First-principles data

* trigonal Ba3ScSn2O9 (space group P-3m1, trigonal): MACE-MPA-0 (machine-learned potential) (remark: without LO-TO splitting) highest Γ-point phonon frequency 651 cm^-1